First-principles data

r2SCAN+rVV10 predicts that C13H16AuCl3N2 (No. 2) has a ΔHf of -0.12 eV atom⁻¹.